Calculated properties

Ag3 Au4 Pt1 (space group #71); r2SCAN; plasma frequency: 6.47 eV; RMS Fermi velocity: 10.3 ×10⁵ m/s; product of resistivity and mean free path: 12.7 ×10⁻¹⁶ Ω m²; smallest intraband plasma frequency: 5.79 eV; highest plasma frequency ωp in any direction: 6.81 eV; ρλ product along the best axis: 10.7 ×10⁻¹⁶ Ω m²
AgCuSn2S4 (space group Fmm2); r2SCAN; plasma frequency: 2.88 eV; RMS Fermi velocity: 7.49 ×10⁵ m/s; product of resistivity and mean free path: 49.2 ×10⁻¹⁶ Ω m²; smallest intraband plasma frequency: 0.96 eV; highest plasma frequency ωp in any direction: 4.75 eV; ρλ product along the best axis: 19.1 ×10⁻¹⁶ Ω m²
La2NiSi (space group R3m); r2SCAN; plasma frequency: 0.59 eV; RMS Fermi velocity: 1.29 ×10⁵ m/s; product of resistivity and mean free path: 199 ×10⁻¹⁶ Ω m²; smallest intraband plasma frequency: 0.51 eV; highest plasma frequency ωp in any direction: 0.63 eV; ρλ product along the best axis: 180 ×10⁻¹⁶ Ω m²
W3NiIr4 (space group I4/mmm); r2SCAN; plasma frequency: 4.14 eV; RMS Fermi velocity: 4.25 ×10⁵ m/s; product of resistivity and mean free path: 13.5 ×10⁻¹⁶ Ω m²; smallest intraband plasma frequency: 2.76 eV; highest plasma frequency ωp in any direction: 4.69 eV; ρλ product along the best axis: 10.9 ×10⁻¹⁶ Ω m²